[r2SCAN+rVV10 shifted to the HSE06 gap] Pb₂SnS₄ in Cmmm, No. 65: static index of refraction (electronic only) = 2.91, high-frequency dielectric constant = 8.49, refractive index at 589 nm = 3.32, double refraction at long wavelengths = 0.096, Δn at 589 nm = 0.249, E_onset (direct absorption, α = 1/μm) = 1.73 eV
[SevenNet-l3i5 (machine-learned potential)] IrCo₁₁ in P6̄2m, No. 189: Voigt–Reuss–Hill shear modulus = 74.20 GPa, isotropic Young's modulus in the Voigt–Reuss–Hill (VRH) scheme = 193.3 GPa, stiffness matrix element C11 = 271.2 GPa, stiffness matrix element C12 = 146.5 GPa, stiffness matrix element C13 = 71.55 GPa, stiffness matrix element C33 = 347.6 GPa
[rVV10] PbO (lead(II) oxide) in P6₃mc, No. 186: hole effective mass (harmonic mean over directions) = 2.071 mₑ
[r2SCAN+rVV10] C₁₄H₁₁N₂O₁₁Tb in P1̄, No. 2: elastic stiffness C24 = -7.3 GPa, elastic stiffness C25 = 2.0 GPa, elastic stiffness C26 = -3.2 GPa, elastic stiffness C34 = -4.8 GPa, elastic stiffness C35 = -0.5 GPa, elastic stiffness C36 = -3.2 GPa
[DFT-r2SCAN] Nb6VW in Amm2: net magnetization = 0.0 μB/atom
[DFT-HSE06] Ti₃Ni₅P₄ in Pm, No. 6: calculated bandgap energy = 0.0 eV
[DFT-r2SCAN] NiAgAu2 in P4/mmm: interband contribution to ε_2 at 0.5 eV = 130, interband contribution to ε_2 at 0.75 eV = 94, interband contribution to ε_2 at 1 eV = 48, interband contribution to ε_2 at 1.25 eV = 29, interband contribution to ε_2 at 1.5 eV = 22, interband contribution to ε_2 at 2 eV = 17
[r2SCAN+U] MgCo₂F₆ in R3, No. 146: T_N = 8.3 K, mean-field critical temperature = 12 K, Weiss constant θ = -8.5 K, magnon band width = 2.5 meV, spin-wave velocity v_sw (maximum) = 0.62 km s⁻¹
[DFT-HSE06] BaSn2Te3 in Pmc21, (110) surface, 8.2 Å film: surface ionization energy = 4.6 eV
[r2SCAN shifted to the HSE06 gap] inverse spinel magnesium orthotitanate in Imma, No. 74: static index of refraction (electronic only) = 1.94, high-frequency dielectric constant = 3.78, refractive index at 589 nm = 1.99, double refraction at long wavelengths = 0.164, Δn at 589 nm = 0.184, constringence = 28 [experiment: Mg2TiO4 (cubic, Fd-3m): refractive index 1.959 (at 589 nm)]
[r2SCAN with spin–orbit coupling] ordered Ga₁.₅Al₀.₅O₃ in P1̄, No. 2, p-type carriers: Seebeck coefficient α for a doping density of 1e+18/cm³ at 600 K = 807 μV K⁻¹, Seebeck coefficient α for a doping density of 1e+19/cm³ at 600 K = 609 μV K⁻¹, Seebeck coefficient α for a doping density of 1e+20/cm³ at 600 K = 410 μV K⁻¹, Seebeck coefficient α for a doping density of 1e+21/cm³ at 600 K = 213 μV K⁻¹
[r2SCAN+rVV10] Cmcm CaAg(001) on F-43m AlP(110): d_min (film–substrate) = 2.68 Å, interface dipole potential = -1.51 eV
[r2SCAN+rVV10] KNaSb(AsF₆)F₄ in P1, No. 1: calculated bandgap energy = 3.9 eV
[DFT-r2SCAN] Ca3Cd3PdO8 in R-3m: E_g (r2SCAN, no SOC) = 1.87 eV
[r2SCAN+U+rVV10] Fr₂VCl₅ in P4/mmm, No. 123: average spin moment per V atom including induced moments = 2 Bohr magnetons
[DFT (LDA)] NiSn₆Bi(1 1 0) in C2/m, No. 12, 3.4-Å-thick slab: density of electronic states g(E) within roughly 0.2 eV on either side of the Fermi level = 0.628 states/eV per atom